Computed values

GeSe (100) grown on Te (10-10)
functional: r2SCAN+rVV10 with HSE06 band edges
valence offset (film less substrate): -0.29 eV
conduction offset (film less substrate): 0.63 eV

LiRhO2 (0001) grown on AlP (110)
functional: r2SCAN+rVV10 with HSE06 band edges
valence offset (film less substrate): -0.92 eV
conduction offset (film less substrate): 0.20 eV

AgCuS (010) grown on NaErS2 (10-14)
functional: r2SCAN+rVV10 with HSE06 band edges
remark: 4f levels left out
valence offset (film less substrate): -0.28 eV
conduction offset (film less substrate): -2.29 eV

InAs (110) grown on Sc2O2S (0001)
functional: r2SCAN+rVV10 with HSE06 band edges
valence offset (film less substrate): 1.23 eV
conduction offset (film less substrate): -1.73 eV

trigonal Si3N4 (10-10) grown on NaTmS2 (10-14)
functional: r2SCAN+rVV10 with HSE06 band edges
remark: 4f levels left out
valence offset (film less substrate): -0.68 eV
conduction offset (film less substrate): 2.30 eV

MgGeAs2 (110) grown on SrS (100), lattice match 2
functional: r2SCAN+rVV10 with HSE06 band edges
valence offset (film less substrate): 1.32 eV
conduction offset (film less substrate): -0.580 eV

NaF (100) grown on SrF2 (110)
functional: r2SCAN+rVV10 with HSE06 band edges
valence offset (film less substrate): 0.185 eV
conduction offset (film less substrate): -0.0501 eV

AlGaAs2 (112) [zincblende (110)] grown on InGaP2 (100) [zincblende (110)], lattice match 4
functional: HSE06 hybrid DFT
remark: not checked against measurements
valence offset (film less substrate): 0.11 eV
conduction offset (film less substrate): 0.08 eV

InAs (110) grown on GaP (110)
functional: r2SCAN+rVV10 with HSE06 band edges
valence offset (film less substrate): 0.293 eV
conduction offset (film less substrate): -1.63 eV

RbSmO2 (10-14) grown on perovskite CaSnO3 (100)
functional: r2SCAN+rVV10 with HSE06 band edges
remark: 4f levels left out
valence offset (film less substrate): 0.78 eV
conduction offset (film less substrate): 1.45 eV

HoAuSn (110) grown on CuInS2 (110)
functional: r2SCAN+rVV10 with HSE06 band edges
remark: 4f levels left out
valence offset (film less substrate): 1.14 eV
conduction offset (film less substrate): -0.0127 eV

trigonal GeO2 (10-11) grown on SiO2 (100) (P41212)
functional: r2SCAN+rVV10 with HSE06 band edges
valence offset (film less substrate): -0.398 eV
conduction offset (film less substrate): -2.52 eV

GeSe (100) grown on BaTi2O5 (10-1)
functional: r2SCAN+rVV10 with HSE06 band edges
valence offset (film less substrate): 2.27 eV
conduction offset (film less substrate): 0.0266 eV

ZnSnAs2 (100) grown on AlGaAs2 (001) [zincblende (100)], lattice match 4
functional: r2SCAN+rVV10 with HSE06 band edges
remark: not checked against measurements
valence offset (film less substrate): 0.38 eV
conduction offset (film less substrate): -0.73 eV

Pca21 CoAsS(010) on F-43m AlAs(110), fit 2
functional: r2SCAN+rVV10 with HSE06 band edges
valence offset (film less substrate): -0.145 eV
conduction offset (film less substrate): -0.341 eV

SrS (100) grown on TiNiSn (100)
functional: r2SCAN+rVV10 with HSE06 band edges
valence offset (film less substrate): -2.64 eV
conduction offset (film less substrate): 0.181 eV

R-3m NaYS2(10-14) on P-3m1 Mg3Sb2(0001), fit 3
functional: r2SCAN+rVV10 with HSE06 band edges
valence offset (film less substrate): -2.67 eV
conduction offset (film less substrate): -0.0104 eV

KErS2 (0001) grown on rhombohedral InSe (0001)
functional: r2SCAN+rVV10 with HSE06 band edges
remark: 4f levels left out
valence offset (film less substrate): 1.31 eV
conduction offset (film less substrate): 3.38 eV

I-42d AgGaSe2(103) on I-42d CuAlTe2(103)
functional: HSE06 hybrid DFT
remark: not checked against measurements
valence offset (film less substrate): -0.68 eV
conduction offset (film less substrate): -1.40 eV

CaF2 (111) grown on SrTiO3 (100), lattice match 3
functional: r2SCAN+rVV10 with HSE06 band edges
valence offset (film less substrate): -2.89 eV
conduction offset (film less substrate): 3.27 eV

R-3 MgTiO3(01-12) on F-43m GaP(110)
functional: r2SCAN+rVV10 with HSE06 band edges
valence offset (film less substrate): -2.90 eV
conduction offset (film less substrate): 0.151 eV

I4/mmm CaO2(001) on P42/mnm MgF2(100)
functional: r2SCAN+rVV10 with HSE06 band edges
valence offset (film less substrate): 5.13 eV

I-42m Cu2ZnSiTe4(001) on C2/m Ga2O3(100)
functional: r2SCAN+rVV10 with HSE06 band edges
valence offset (film less substrate): 3.67 eV
conduction offset (film less substrate): 0.384 eV

Cu2O (110) grown on BaZrN2 (001)
functional: r2SCAN+rVV10 with HSE06 band edges
valence offset (film less substrate): -0.361 eV
conduction offset (film less substrate): -0.393 eV